crystal; symmetry; case; method; result
orthorhombic NiCo3Ti4; Amm2; -; PBEsol; E_f -0.41 eV atom⁻¹
Sr2Ru2O9; P-1; -; HSE06; calculated bandgap energy 0.00 eV
orthorhombic MnTlAgTe2; F222; external pressure of 1.5 GPa; r²SCAN; magnetic moment per atom 0.00 μB/atom
trigonal In2Ni2O5; P-3; -; r2SCAN+U; E_f -1.54 eV atom⁻¹
rhombohedral HfTaAs3O12; R3c; -; r2SCAN+SOC; E_g (r2SCAN+SOC) 4.48 eV
HfScRu; Pmmm; -; r²SCAN; mean atomic volume 18.7 Å³/atom
monoclinic Ru8Nd7O24; Pm; -; r²SCAN; compression modulus 197 GPa
orthorhombic Co2Se; Cmcm; lattice fixed to that of Co2Te; SCAN+rVV10; "electronic density of states near the Fermi level (within about 0.2 eV) 0.792 states/eV per atom; spin polarization near the Fermi level -39.19 %; maximum site-projected spin moment 1.829 Bohr magnetons"